Task: estimate the DFT (r2SCAN) result for In7Re(BO3)8 (#2).
Answer: shear modulus 75 GPa and Young's modulus 197 GPa